Calculated properties

[r2SCAN] Hf2CTe (R3m): single-crystal elastic constant C11 = 283 GPa, single-crystal elastic constant C12 = 70.4 GPa, single-crystal elastic constant C13 = 86.3 GPa, single-crystal elastic constant C33 = 304 GPa, single-crystal elastic constant C44 = 114 GPa, single-crystal elastic constant C14 = -4.5 GPa
[r2SCAN] NaZn13 (Fm-3c): single-crystal elastic constant C11 = 175 GPa, single-crystal elastic constant C12 = 31.9 GPa, single-crystal elastic constant C44 = 49.1 GPa